Simulation summary

PBEsol+DMFT gives the (110) facet of cubic ZrNiBi (space group F-43m) (film thickness 4.4 Å) an electronic specific-heat coefficient γ of 23.109 mJ/(mol K²).

r2SCAN predicts that tetragonal BaAl3Si (space group I4mm) has an E above hull of 48 meV/atom, a cohesive energy per atom of 3.77 eV/atom, a density of states at the Fermi energy of 0.31 per eV per atom, a γ_bare of 3.70 mJ/(mol K²) and a mass per unit volume of 3.64 g cm⁻³.

r2SCAN+rVV10 predicts that AgGaSnS4 (space group I-4) has a phonon entropy at 50 K of 37.1 J/(mol K), a phonon entropy at 100 K of 88.2 J/(mol K), a phonon entropy at 200 K of 172.2 J/(mol K), a phonon entropy at 298 K of 232.4 J/(mol K), a phonon entropy at 600 K of 347.9 J/(mol K) and a phonon entropy at 1000 K of 435.4 J/(mol K).

PBEsol+DMFT predicts that the (100) facet of tetragonal BaPdSi3 (space group I4mm) (film thickness 6.6 Å) has an electronic specific-heat coefficient γ of 5.455 mJ/(mol K²).

r2SCAN predicts that Ca2Mg17 (space group R-3m) has an E above hull of 14 meV/atom, a cohesive energy per atom of 1.78 eV/atom, a density of states at the Fermi energy of 0.44 per eV per atom, a γ_bare of 19.8 mJ/(mol K²) and a mass per unit volume of 1.73 g cm⁻³.

r2SCAN gives monoclinic Sr8Pt2In (space group C2/m) an E above hull of 87 meV/atom, a cohesive energy per atom of 3.01 eV/atom, a density of states at the Fermi energy of 0.81 per eV per atom, a γ_bare of 21.0 mJ/(mol K²), a mass per unit volume of 4.83 g cm⁻³ and a formation energy E_f calculated with spin–orbit coupling (SOC) of -0.431 eV/atom.

PBEsol+DMFT gives tetragonal Nb5Mo4Fe (space group P4/mmm) an electronic specific-heat coefficient γ of 19.30 mJ/(mol K²).

r2SCAN gives tetragonal LaPd3Si (space group P4mm) an E above hull of 0.0 meV/atom, a cohesive energy per atom of 5.09 eV/atom, a density of states at the Fermi energy of 0.55 per eV per atom, a γ_bare of 6.45 mJ/(mol K²) and a mass per unit volume of 8.58 g cm⁻³.